Computed values

TaTiMo4 in P-3m1 was studied in GGA-PBEsol, where its elastic constant C33 equals 280.6 GPa, its elastic constant C44 equals 91.63 GPa, its Drude plasma energy (mean over directions) equals 6.633 eV, its Drude plasma energy (in the basal plane) equals 6.616 eV, its Drude plasma energy (along c) equals 6.667 eV and its resistivity times mean free path, ρλ (mean over directions) equals 7.240 10⁻¹⁶ Ω m². Experimentally, Pt (Fm-3m) has a C44 of 76.5 GPa (single crystal, 300 K). platinum was studied in OFR2, where its elastic constant C33 equals 343 GPa, its elastic constant C44 equals 61.3 GPa and its elastic constant C66 equals 61.3 GPa. Within optPBE-vdW, KH4WNS4 in I-4 is found to have an elastic constant C33 of 27.03 GPa, an elastic constant C44 of 2.60 GPa and a Poisson's ratio (Hill average) of 0.378. Within r²SCAN, Nb3MoC4 in I4/mmm (cell parameters taken from Zr3MoC4) is found to have an elastic constant C33 of 394.5 GPa, an elastic constant C44 of 145.5 GPa, a Poisson's ratio (Hill average) of 0.202, a longitudinal speed of sound in a polycrystal of 7.413 km/s, a transverse speed of sound in a polycrystal of 4.532 km/s and an elastic Debye temperature of 646.2 K.